Calculated properties

1. ZnPd2In [Fm-3m]: HSE06 hybrid DFT unit cell volume 255.1 Å³, number of atoms in the cell 16
2. K$_{2}$Sn$_{2}$PSb [P3m1]: DFT (PBEsol) unit cell volume 193.5 Å³, number of formula units Z 1
3. Zr3N [R-3c]: rSCAN unit cell volume (hexagonal axes) 436.6 Å³, number of formula units Z 6, volume per atom 18.19 Å³
4. TeS [C2]: r2SCAN+D3(BJ)-ATM+SOC unit cell volume (Z = 6) 353.5 Å³
5. L12 Ni3Pt [Pm-3m]: PW91 unit cell volume 48.88 Å³, number of formula units Z 1, volume per atom 12.22 Å³
6. VCrInC [P-3m1]: r2SCAN meta-GGA unit cell volume 107.9 Å³, number of formula units Z 2
7. Rb2ClBr [P4/mmm]: PBE+D3 unit cell volume 164.8 Å³, number of formula units Z 1
8. Fe$_{2}$CoPt$_{3}$Ni$_{2}$ [Pmm2]: EAM (force field) unit cell volume (Z = 1) 97.83 Å³
9. Cu$_{4}$GaGe [Imma]: r2SCAN meta-GGA unit cell volume (24 atoms) 308.6 Å³
10. orthorhombic bismuth tantalate: r2SCANh unit cell volume 330.7 Å³, number of formula units Z 4
11. Rh$_{3}$Sn [I4/mmm]: r2SCAN meta-GGA unit cell volume 121.3 Å³, number of formula units Z 2
12. Tl3TiF6 [Fm-3m]: DFT (PBE) unit cell volume 808.7 Å³, number of atoms in the cell 40
13. InAl6 [C2/m]: DFT (PBEsol) unit cell volume (Z = 2) 246.9 Å³
14. YPd2Sn [Fm-3m]: PET-OMAD-S (machine-learned potential) unit cell volume (16 atoms) 299.4 Å³
15. ordered HgSe$_{0.125}$Te$_{0.875}$ [Pmm2]: r2SCAN+D4+SOC unit cell volume 542.9 Å³, number of atoms in the cell 16, volume per atom 33.93 Å³
16. NOFCl$_{2}$ [P2$_{1}$/c]: rev-vdW-DF2 unit cell volume (Z = 4) 379.1 Å³, volume per atom 18.96 Å³